Simulation summary

crystal	space group	functional	result
Ga1 La2 N3	#15	r2SCAN	unit cell volume (Z = 8) 747.8 Å³
B2 O3 Pb1 S3 Zr1	#1	MACE-MPA-0 (machine-learned potential)	unit cell volume 171.0 Å³; number of atoms in the cell 10
Co9 Pd5	#156	EAM (force field)	unit cell volume 176.9 Å³; number of atoms in the cell 14
Cl3 H1 Rb4	#123	PBEsol	unit cell volume (Z = 1) 266.9 Å³
B3 AgBr	-	r2SCAN	unit cell volume (8 atoms) 243.1 Å³
Al1 As2 La1 O6	#148	PBEsol	unit cell volume (hexagonal axes) 373.9 Å³; number of formula units Z 3; volume per atom 12.46 Å³
Ga1 In1 Se1 Te1	#160	PET-OMat-S+D3(BJ) (machine-learned potential)	unit cell volume (hexagonal axes) 352.5 Å³; number of formula units Z 3
Ag3 As2 Cs7 I6 K2	#166	r2SCAN+rVV10	unit cell volume (hexagonal axes, 60 atoms) 2458 Å³